crystal	space group	case	functional	remark	result
Al4Co5MnFe2	I4/mmm, No. 139	-	r2SCAN+rVV10	-	formation energy -0.4 eV/atom
melt-quenched amorphous Mo–Fe (77 at.% Mo and 23 at.% Fe)	-	-	r2SCAN	a learned potential made the glass; some cells are partly ordered	density 9.58 g/cm³
Al6Ga3Ag2	R-3m, No. 166	-	r2SCAN	-	formation energy 0.0 eV/atom
WTa2Ge6	C222, No. 21	-	r2SCAN	metallic, and in good metals electrons carry most of the heat	electronic thermal conductivity by Wiedemann Franz at 300 K 16 W/(m K); bulk over shear modulus 1.42; longitudinal sound speed 5.37 km/s; transverse sound speed 3.24 km/s; mean sound speed 3.58 km/s; Debye temperature 425 K; minimum lattice thermal conductivity 1.0 W/(m K)
CaY4Sb5	Immm	-	r2SCAN+rVV10	-	states at the Fermi level per eV per atom of its element (Ca 3d) 0.14; states at the Fermi level per eV per atom of its element (Y 4d) 0.15; states at the Fermi level per eV per atom of its element (Sb 5s) 0.003; states at the Fermi level per eV per atom of its element (Sb 5p) 0.35
Hg2SiSe4	I-4, No. 82	-	r2SCAN+rVV10	-	hole mass (in the ab plane) 0.62 m_e; hole mass (along c) 5.3 m_e
α-Sn(311) slab	Fd-3m, No. 227	9.9-Å-thick slab passivated with hydrogen	SCAN+rVV10	-	surface electron affinity 4.2 eV
In4CoBa	Pmma, No. 51	-	r2SCAN	-	electrons per atom (filled shells, In 5p) 2.2; band centre from the Fermi level (filled shells, In 5p) -2.81 eV
Ir2BaP2	P3221, No. 154	-	r2SCAN	-	electron mass (in the ab plane) 0.79 m_e; electron mass (along c) 0.30 m_e
AmCO3F	P-62m, No. 189	-	r2SCAN	-	mean Bader charge (Am) 2.30 e; mean Bader charge (C) 2.39 e; mean Bader charge (O) -1.31 e; mean Bader charge (F) -0.78 e
AlNi2V	P4/mmm, No. 123	under biaxial strain of +1% in the (001) plane	r2SCAN	-	strain normal to the (001) plane -1.439 %
C21H17NO	P21, No. 4	-	r2SCAN+rVV10	-	quadrupole coupling size (N) 4.22 MHz; highest NQR line (N) 3.28 MHz
RuNaCsCl6	C2, No. 5	-	r2SCAN+rVV10	-	field gradient Vzz (Cs) -5.97 ×10²¹ V/m²; field gradient's asymmetry (Cs) 0.40; quadrupole coupling size (Cs) 0.495 MHz; highest NQR line (Cs) 0.104 MHz; field gradient Vzz (Na) -0.50 ×10²¹ V/m²; field gradient's asymmetry (Na) 0.74
Nb0.722Cr0.278Si2	P6222, No. 180	random solid solution	r2SCAN	-	volume 14 Å³/atom
In2SrSe4	Cccm, No. 66	-	r2SCAN+rVV10	-	electrons per atom (filled shells, In 5s) 1.0; band centre from the valence band top (filled shells, In 5s) -5.49 eV; electrons per atom (filled shells, In 5p) 1.6; electrons per atom (filled shells, Se 4p) 4.8; band centre from the valence band top (filled shells, Se 4p) -1.70 eV
RbBrO3	R3m, No. 160	conduction electrons	r2SCAN+SOC	-	Seebeck coefficient at 600 K (doping 1e+18 per cm³) -589 μV/K; Seebeck coefficient at 600 K (doping 1e+19 per cm³) -393 μV/K; Seebeck coefficient at 600 K (doping 1e+20 per cm³) -213 μV/K; Seebeck coefficient at 600 K (doping 1e+21 per cm³) -95 μV/K
NbZrLaN3	P21/m, No. 11	-	r2SCAN	-	mean interband ε2 from 800 to 2500 nm 16
ZnPt2Pd4	C2/m, No. 12	-	r2SCAN	-	colour CIELAB (L*) 87; colour CIELAB (a*) 1; colour CIELAB (b*) 4; colour CIELAB (C*) 4
Ca3GaAs3	Pnma	-	r2SCAN	-	formation energy -1.2 eV/atom
HfO2	Pca21, No. 29	-	r2SCAN	-	net magnetic moment 0.0 μB/atom
Au2SbP2	C2/m, No. 12	-	r2SCAN	-	interband onset 0.32 eV; sunlight absorbed by an opaque piece 49 %; daylight through a 10 nm film 23 %; width of hyperbolic range 0.00 eV; mean interband ε2 from 800 to 2500 nm 21
ordered Si0.5Ge0.125Sn0.375	R3m, No. 160	-	PBEsol	-	lowest optical phonon at the zone centre (negative if imaginary) 33.32 cm⁻¹
CoH4C6O3	P-1	-	r2SCAN+rVV10	-	field gradient Vzz (Co) -11.2 ×10²¹ V/m²; field gradient's asymmetry (Co) 0.14; quadrupole coupling size (Co) 114 MHz; highest NQR line (Co) 24.4 MHz
Fd-3m MgAl2O4(111) on top of Fd-3m ZnGa2O4(111), coincidence cell 3	-	-	r2SCAN+rVV10	-	work of separation 5.03 J/m²; shortest distance across 1.93 Å; interface dipole -1.01 eV
Pt9Cr2Mg	P4/mmm, No. 123	-	r2SCAN	-	volume 15 Å³/atom
InSiO3	P-31m	-3% uniaxial strain along [1-100], other dimensions held	HSE06	-	mean electron effective mass 0.36 m_e
Ir5TiSc4	P4/mmm, No. 123	-	r2SCAN+D3(BJ)	-	volume 16 Å³/atom
V3Tl2CsF12	R-3m, No. 166	-	HSE06	-	theoretical band gap 3.2 eV
In2AcLaSe4	P2/m, No. 10	-	r2SCAN+rVV10	-	theoretical least direct gap 1.55 eV; theoretical band gap with spin-orbit coupling 1.25 eV
ordered GeAs0.5P0.5	Aem2, No. 39	2/2 superlattice	r2SCAN	-	formation energy 0.1 eV/atom
Mn2Mg3O8	Cmce, No. 64	-	r2SCAN+U	-	electron density of states mass 11 m_e; effective density of conduction states at 300 K 9.7e+20 per cm³; distance to the next conduction band of its spin 0.00 eV; hole mass 3.3 m_e; hole density of states mass 3.1 m_e; effective density of valence states at 300 K 1.4e+20 per cm³
V5As3	I4/mcm, No. 140	-	r2SCAN	-	volume 14 Å³/atom